DFT results

| compound | symmetry | experimental value | theory | result |
|---|---|---|---|---|
| In2Si2O7 | Fd-3m | In2Si2O7 (C2/m): density = 5112 kg/m³ | r2SCAN meta-GGA | E above hull 113 meV per atom; cohesive energy E_c 5.49 eV/atom; ρ_calc 6.30 g cm⁻³ |
| Rb2NbCl6 | I4/mmm | - | r2SCAN+rVV10 | E above hull 0.0 meV per atom; cohesive energy E_c 3.82 eV/atom; ρ_calc 3.20 g cm⁻³ |
| ZnMnO₂ | Pna2₁ | - | r2SCAN+U | E above hull 9 meV per atom; ρ_calc 5.03 g cm⁻³ |
| RbZn₂MnCl₈ | P1̄ | - | r2SCAN+U+rVV10 | E above hull 56 meV per atom; ρ_calc 3.15 g cm⁻³ |
| KTiBr₄ | P1̄ | - | r2SCAN+U+rVV10 | E above hull 10 meV per atom; ρ_calc 3.59 g cm⁻³ |
| Ba₃Ga₂Se₆ | C2/c | - | r2SCAN+rVV10 | E above hull 10 meV per atom; cohesive energy E_c 4.31 eV/atom; ρ_calc 5.16 g cm⁻³ |
| TlMgPO4·6H2O | Pmn21 | - | r2SCAN+rVV10 | E above hull 0.0 meV per atom; cohesive energy E_c 4.04 eV/atom; ρ_calc 3.12 g cm⁻³; ΔE_f with SOC -1.459 eV/atom |
| Tl₄PuS₄ | C2/m | - | r2SCAN+rVV10 | E above hull 0.0 meV per atom; cohesive energy E_c 3.76 eV/atom; ρ_calc 7.97 g cm⁻³; ΔE_f with SOC -0.887 eV/atom |
| C₁₆H₁₇IN₂O₃ | P1̄ | - | r2SCAN+rVV10 | E above hull 180 meV per atom; cohesive energy E_c 4.90 eV/atom; ρ_calc 1.77 g cm⁻³; ΔE_f with SOC -0.215 eV/atom |
| Mg₂MnWO₆ | R3 | - | r2SCAN+U | E above hull 17 meV per atom; ρ_calc 5.86 g cm⁻³ |
| AsSe₂ | P2₁ | - | r2SCAN+rVV10 | E above hull 21 meV per atom; cohesive energy E_c 2.91 eV/atom; ρ_calc 5.03 g cm⁻³ |
| CaNbF₆ | P1̄ | - | r2SCAN meta-GGA | E above hull 28 meV per atom; cohesive energy E_c 5.35 eV/atom; ρ_calc 2.72 g cm⁻³ |
| C₁₁H₁₂Cl₃N₂O₂PS | P1̄ | - | r2SCAN+rVV10 | E above hull 287 meV per atom; cohesive energy E_c 4.59 eV/atom; ρ_calc 1.67 g cm⁻³ |
| Tl₅IF₄ | C2/m | - | r2SCAN+rVV10 | E above hull 66 meV per atom; cohesive energy E_c 3.27 eV/atom; ρ_calc 8.42 g cm⁻³; ΔE_f with SOC -1.503 eV/atom |
| ordered LiHg₀.₅Cd₀.₅I₃ | R3 | - | r2SCAN+rVV10 | E above hull 32 meV per atom; cohesive energy E_c 2.23 eV/atom; ρ_calc 5.42 g cm⁻³; ΔE_f with SOC -0.817 eV/atom |
| PbPdCl₄ | I4̄m2 | - | r2SCAN+rVV10 | E above hull 69 meV per atom; cohesive energy E_c 3.15 eV/atom; ρ_calc 4.58 g cm⁻³; ΔE_f with SOC -0.965 eV/atom |
| CaCO₃ | P321 | CaCO3 (R-3c): cohesive energy = 5.916 eV per atom; CaCO3 (calcite, R-3c): density = 2.72 g/cm³ | r2SCAN meta-GGA | E above hull 8 meV per atom; cohesive energy E_c 6.07 eV/atom; ρ_calc 2.70 g cm⁻³ |
| NaBa4Ru3O12 | P63mc | - | r2SCAN meta-GGA | E above hull 0.0 meV per atom; cohesive energy E_c 5.25 eV/atom; ρ_calc 6.31 g cm⁻³ |
| Tl₃In₃VBr₈ | R3̄m | - | r2SCAN+U+rVV10 | E above hull 78 meV per atom; ρ_calc 4.99 g cm⁻³; ΔE_f with SOC -0.807 eV/atom |
| KMnPuBr6 | P-31c | - | r2SCAN+U+rVV10 | E above hull 44 meV per atom; ρ_calc 4.41 g cm⁻³; ΔE_f with SOC -1.685 eV/atom |
| La₇GdO₁₂ | I2₁2₁2₁ | - | r2SCAN meta-GGA | E above hull 8 meV per atom; cohesive energy E_c 6.96 eV/atom; ρ_calc 6.08 g cm⁻³ |
| Ba₂CeO₄ | I4/mmm | - | r2SCAN meta-GGA | E above hull 26 meV per atom; cohesive energy E_c 5.99 eV/atom; ρ_calc 5.97 g cm⁻³ |
| Sr3Fe3NbSi2O14 | P321 | - | r2SCAN+U | E above hull 13 meV per atom; ρ_calc 4.33 g cm⁻³ |
| Cs₄AsF | C2/c | - | r2SCAN+rVV10 | E above hull 72 meV per atom; cohesive energy E_c 2.39 eV/atom; ρ_calc 3.94 g cm⁻³ |
| C₁₆H₂₂Ce₂O₁₄P₄ | P1̄ | - | r2SCAN+rVV10 | E above hull 93 meV per atom; cohesive energy E_c 5.13 eV/atom; ρ_calc 2.43 g cm⁻³ |
| Cs2TiI4Cl2 | C2/m | - | r2SCAN+rVV10 | E above hull 35 meV per atom; cohesive energy E_c 3.25 eV/atom; ρ_calc 4.40 g cm⁻³; ΔE_f with SOC -1.588 eV/atom |
| Sr₃NAt₃ | C2/m | - | r2SCAN+rVV10 | E above hull 0.0 meV per atom; ρ_calc 5.73 g cm⁻³; ΔE_f with SOC -1.336 eV/atom |
| C₇H₆CuN₄ | Cmcm | - | r2SCAN+rVV10 | E above hull 271 meV per atom; cohesive energy E_c 4.98 eV/atom; ρ_calc 1.84 g cm⁻³ |
| FrSnBr₃ | Pm3̄m | - | r2SCAN+rVV10 | E above hull 0.0 meV per atom; ρ_calc 4.99 g cm⁻³; ΔE_f with SOC -1.332 eV/atom |
| MgRu₂O₆ | P4₂/mnm | - | r2SCAN meta-GGA | E above hull 0.0 meV per atom; cohesive energy E_c 5.01 eV/atom; ρ_calc 5.60 g cm⁻³ |
| Li₂Cu₂ZrS₄ | C2/m | - | r2SCAN meta-GGA | E above hull 21 meV per atom; cohesive energy E_c 4.37 eV/atom; ρ_calc 3.89 g cm⁻³ |
| Rb4EuI6 | R-3c | - | r2SCAN+rVV10 | E above hull 0.0 meV per atom; cohesive energy E_c 3.07 eV/atom; ρ_calc 4.14 g cm⁻³; ΔE_f with SOC -1.745 eV/atom |